Computed values

| Crystal | Symmetry | Theory | Result |
|---|---|---|---|
| garnet-type Ca3Sc2Ge3O12 | - | r2SCAN | EFG Vzz (O) 9.24 ×10²¹ V/m²; EFG asymmetry (O) 0.13; magnitude of e²qQ/h at the O site 5.72 MHz; O NQR frequency ν_NQR (highest line) 1.71 MHz |
| NiSnAs | P2_1/c, no. 14 | r2SCAN | EFG Vzz (Ni) -2.60 ×10²¹ V/m²; EFG asymmetry (Ni) 0.30; magnitude of e²qQ/h at the Ni site 10.2 MHz; Ni NQR frequency ν_NQR (highest line) 5.16 MHz; EFG Vzz (Sn) -9.23 ×10²¹ V/m²; EFG asymmetry (Sn) 0.46 |
| La3MgCu3 | Cmcm | r2SCAN | EFG Vzz (Mg) 1.74 ×10²¹ V/m²; EFG asymmetry (Mg) 0.35; magnitude of e²qQ/h at the Mg site 8.38 MHz; Mg NQR frequency ν_NQR (highest line) 2.45 MHz |
| Cs2HgTaBr6 | Pmmn, no. 59 | r2SCAN+rVV10 | EFG Vzz (Cs) 5.01 ×10²¹ V/m²; EFG asymmetry (Cs) 0.27; magnitude of e²qQ/h at the Cs site 0.415 MHz; Cs NQR frequency ν_NQR (highest line) 0.088 MHz; EFG Vzz (Ta) 25.7 ×10²¹ V/m² |
| SrSnOTe | Pnma | r2SCAN+rVV10 | EFG Vzz (Sr) 5.97 ×10²¹ V/m²; EFG asymmetry (Sr) 0.74; magnitude of e²qQ/h at the Sr site 44.0 MHz; Sr NQR frequency ν_NQR (highest line) 7.00 MHz; EFG Vzz (Sn) -26.5 ×10²¹ V/m²; EFG asymmetry (Sn) 0.04 |
| Ni2RuPt | P4/mmm, no. 123 | r2SCAN | EFG Vzz (Ni) 0.96 ×10²¹ V/m²; EFG asymmetry (Ni) 0.00; magnitude of e²qQ/h at the Ni site 3.77 MHz; Ni NQR frequency ν_NQR (highest line) 1.89 MHz; EFG asymmetry (Ru) 0.00 |
| Y4AuS2 | Cmcm | r2SCAN | EFG Vzz (S) -0.36 ×10²¹ V/m²; EFG asymmetry (S) 0.65; magnitude of e²qQ/h at the S site 0.608 MHz; S NQR frequency ν_NQR (highest line) 0.324 MHz |
| TlCrTe2 | P-3m1, no. 164 | r2SCAN+rVV10 | EFG Vzz (Tl) -6.21 ×10²¹ V/m²; EFG asymmetry (Tl) 0.00; EFG Vzz (Cr) 1.15 ×10²¹ V/m²; EFG asymmetry (Cr) 0.00; magnitude of e²qQ/h at the Cr site 4.16 MHz; Cr NQR frequency ν_NQR (highest line) 2.08 MHz |